We ran r2SCAN with HSE06 band edges on a missing Mg atom (V_Mg) in MgTe2O5 (#60) (growth conditions giving the lowest defect formation energy) and found that its ΔH_f (E_F = E_VBM + E_g/2) is 0.58 eV.
When zinc-blende Si0.5Ge0.5 (#216) ([001] axis strained uniaxially by +2.4%) is calculated with GFN1-xTB (tight binding), the lowest q = 0 optical phonon frequency ν_opt (minus sign if imaginary) is 326.1 cm⁻¹.